Computed values

* Hf7TiO16 in P1: hybrid DFT (HSE06) volume of the conventional unit cell 265.2 Å³, number of formula units Z 1, volume per atom 11.05 Å³
* HoOF in P-43m: DFT (r2SCAN) volume of the conventional unit cell (Z = 4) 155.6 Å³
* Hf3Si3N8 in P-6: DFT (PBEsol) volume of the conventional unit cell (14 atoms) 187.2 Å³
* W4Ru5Al in P4/mmm: DFT (PBEsol) volume of the conventional unit cell 143.0 Å³, number of atoms in the cell 10